First-principles data

DFT (r2SCAN) gives trigonal K3Li2HgF9 [No. 164] a distance to the next valence band of its spin of 0.00 eV.
r2SCAN+rVV10 predicts that Gd6FeCl10 [P-1] has a distance to the next valence band of its spin of 0.77 eV.